Computed values

Crystal, Symmetry, Functional, Volume [Å³ per atom]
CsH2KPd, "R3m, No. 160", GGA-PBEsol, 27.7
Ag3F3I, "C2/m, No. 12", r²SCAN, 19.0